ReAlSi (I4mm) | SCAN | unit cell volume 79.86 Å³ | number of atoms in the cell 6
V2MoIn (Fm-3m) | DFT-r2SCAN | unit cell volume 257.6 Å³ | number of formula units Z 4 | volume per atom 16.10 Å³
B2 AuZn | DFT-PBEsol | unit cell volume (2 atoms) 30.62 Å³ | volume per atom 15.31 Å³
uranium diantimonide (P4/nmm) | DFT-r2SCAN | unit cell volume 167.9 Å³ | number of formula units Z 2